Calculations on Ti2NbGa (Cmcm) (partner: TiN(001)) with DFT-r2SCAN yield a work of adhesion to TiN(001) by r2SCAN of 1.81 J/m², a wetting ratio with TiN(001) by r2SCAN of 0.43 and an energy of the interface with TiN(001) by r2SCAN of 1.80 J/m².